Sc2GaB2 (Cmmm); r²SCAN; CIE L* 71; a* value -1; CIELAB b* (+ yellow, − blue) -2; metric chroma C*_ab 2
orthorhombic CuRu5Sc6 (Immm, orthorhombic); r²SCAN; CIE L* 72; a* value 1; CIELAB b* (+ yellow, − blue) 5; metric chroma C*_ab 5